When hexagonal Laves phase HfFe2 is calculated with r²SCAN, the unit-cell volume (Z = 4) is 173.3 Å³.
We ran r²SCAN+SOC on NaCaLuH6 [P-6, No. 174] and found that its unit-cell volume is 96.64 Å³ and its number of atoms in the cell is 9.